HSE06 run on Sn₂BaO₃ (Cmcm) finished: theoretical min. direct gap = 1.53 eV, theoretical E_g^SOC = 1.34 eV, theoretical direct gap E_g,dir with spin-orbit coupling included = 1.53 eV
PET-OMAD-S (machine-learned potential) run on WNbC₂ (Pmm2), uniaxially strained by +1% along [100] finished: strain energy = 1.961 meV/atom, uniaxial normal stress (compression negative) = 5.873 GPa
r2SCAN run on Ni₂Ag₂W (C2/m) finished: average Ag-site bond length (12 nearest neighbors) = 2.781 Å
r2SCAN run on K2NaLiS2 (Ibam) finished: m_e* = 0.35 mₑ
r²SCAN+rVV10 run on V₂Te₃ (C2/m) finished: abs(m_spin) on V (SOC) = 1.65 Bohr magnetons
r2SCAN run on AlGaAg (P3m1) finished: worst-axis resistivity scaling figure of merit ρ_0 × λ = 17.4 ×10⁻¹⁶ Ω m²
PBEsol run on SnSrS₂(110) surface (P2₁/m), film 8.8 angstroms in thickness finished: surface EA = 2.90 eV
PET-OMat-S (machine-learned potential) run on half-Heusler PtScSb finished: average κ_L at 300 K = 10.99 W/m-K, isotopically pure lattice thermal conductivity κ_pure at 300 K, averaged over x, y and z = 11.06 W/m-K
r²SCAN + SOC run on KBN2H6 (P21), holes (remark: The holes are so heavy that they may hop rather than move in bands, which the calculation assumes) finished: Seebeck coefficient (1e+18 cm⁻³ doping, 900 K) = 861 uV/K, Seebeck coefficient (1e+19 cm⁻³ doping, 900 K) = 663 uV/K, Seebeck coefficient (1e+20 cm⁻³ doping, 900 K) = 464 uV/K, Seebeck coefficient (1e+21 cm⁻³ doping, 900 K) = 265 uV/K
r²SCAN+rVV10 with HSE06 band edges run on YCuTe2 (P3m1), Y vacancy (remark: further charges may be stable) finished: transition level (+/2-) above E_v = 0.11 eV, transition level (+/2-) below E_c = 1.01 eV, triple acceptor level (2-/3-) above E_v = 0.19 eV, triple acceptor level (2-/3-) below E_c = 0.94 eV
r²SCAN+rVV10 run on Pbca PdSe₂ (001) on P4/nmm AgLaOS (001) finished: shortest distance across the interface = 2.75 Å
r2SCAN run on Ca₂AgO₆As (Cmc2₁) finished: principal EFG component V_zz at the As site = 2.07 ×10²¹ V/m², As quadrupolar asymmetry parameter η_Q = 0.11, As quadrupolar coupling magnitude = 15.5 MHz, highest NQR transition frequency for As = 7.79 MHz
HSEsol+SOC run on NiWTi₂ (Fm3̄m), uniaxially strained by +1% along [001] finished: theoretical energy gap = 0.00 eV
r²SCAN, corrected for spin-orbit coupling run on CdI2-type magnesium iodide (P3̄m1) finished: theoretical min. direct gap = 4.19 eV
r²SCAN+rVV10 with HSE06 band edges run on InScSe₂ (R3m), In on the Se site (In_Se), 3a (0, 0, 0.6), allowed μ_i giving the lowest defect ΔH_f (remark: further charges may be stable) finished: formation energy at the VBM for charge state +1 = 2.21 eV, formation energy at the VBM for charge state -1 = 2.21 eV, formation energy at the VBM for charge state -2 = 2.32 eV, formation energy at the VBM for charge state -3 = 2.42 eV
MS1 run on Al₂Pt₂Ba (P4/nmm) (remark: doubtful: it includes the strain energy of another functional's geometry) finished: formation enthalpy = -0.91 eV/atom
r²SCAN+U run on VCr₂InO₆ (R3), at 300 kelvin finished: κ_L = 12 W/m-K, lattice thermal conductivity κ_l in the absence of isotopic disorder = 12 W/m-K, κ_L at 100 nm grain size = 6.0 W/m-K, lattice thermal diffusivity = 4.1 mm²/s, isochoric heat capacity Cv = 2.94 MJ/(m³ K), specific-heat-weighted anharmonic phonon linewidth in percent of frequency = 1.3
PBEsol run on AlNiRuMo (F4̄3m), keeping the TiRuNiAl lattice finished: lowest ω_opt(Γ) (< 0 if imaginary) = 128.8 cm^-1
r2SCAN run on BaSrAg2Se2F2 (P4mm) finished: ⟨V_Bader⟩(Ag) = 19.9 Å3, ⟨V_Bader⟩(Ba) = 24.2 Å3, ⟨V_Bader⟩(Sr) = 17.9 Å3, ⟨V_Bader⟩(Se) = 29.8 Å3, ⟨V_Bader⟩(F) = 14.6 Å3
HSE06 run on CaSnP₂O₈ (C2/c) finished: theoretical min. direct gap = 5.84 eV, theoretical E_g^SOC = 5.63 eV, theoretical direct gap E_g,dir with spin-orbit coupling included = 5.84 eV
r2SCAN run on Ga₂La₈Sb (C2/m) finished: density of states at the Fermi level with spin-orbit coupling = 0.96 per eV per atom
r2SCAN run on Pd3Ag4 (Immm) finished: compression modulus = 135 GPa
r2SCAN run on CaRu2O6 (Pnma), at 300 K finished: cutoff frequency for 50% of the phonon heat transport in 100 nm grains = 93 cm^-1, cutoff frequency for 90% of the phonon heat transport in 100 nm grains = 255 cm^-1
r2SCAN run on YSrSi₃ (Cmcm) finished: Drude plasma energy ħΩ_p = 3.29 eV, root-mean-square Fermi velocity = 4.36 ×10⁵ m/s, λ × ρ_0 = 21.2 ×10⁻¹⁶ Ω m², min. plasma freq. = 2.25 eV, largest principal plasma frequency = 4.64 eV, resistivity × MFP along the best axis = 11.3 ×10⁻¹⁶ Ω m²